When Re5WNb2 (Imm2) is calculated with MACE-MPA-0 (machine-learned potential), the energy of formation is 0.00 eV/atom.
We ran strained cells' stresses (r²SCAN+rVV10) on AgMg2AlTe4 (I-42m) and found that its longitudinal modulus, as AMSET was given it is 63 GPa.
When a native Ba interstitial (Ba_{i}) in HfBa2O4 (I4/mmm) is calculated with hybrid DFT (HSE06) (remark: further charges may be stable), the transition level above valence band (+2/+1) is 4.46 eV, the transition level below conduction band (+2/+1) is 0.39 eV, the transition level above valence band (+1/0) is 4.58 eV and the transition level below conduction band (+1/0) is 0.27 eV.
We ran hybrid DFT (HSE06) on LiH2PO4 (C2) and found that its theoretical least direct gap is 8.44 eV.
We ran DFT (PBEsol) on neutral antisite Se on the Te sublattice (Se_{Te}) (site 5 of 6) in Zn7MgSe2Te6 (P1) (32-atom cell, from the pure elements) and found that its defect formation energy is -0.69 eV.
When SrCdF4 (Cmcm) is calculated with hybrid DFT (HSE06), the theoretical smallest direct gap is 5.595 eV.
We ran DFT (r2SCAN) on AlNiSc (Pnma) and found that its absorption of a small sphere in water (400 to 700 nm) is 17 μm²/μm³ and its absorption of a small sphere in water (700 to 1350 nm) is 4.7 μm²/μm³.
We ran DFT (r2SCAN) on Pb2Rb2CsF7 (C2/m) and found that its energy above hull is 36 meV/atom, its cohesive energy is 3.87 eV/atom, its density is 5.17 g/cm³ and its formation energy with spin-orbit coupling is -2.643 eV/atom.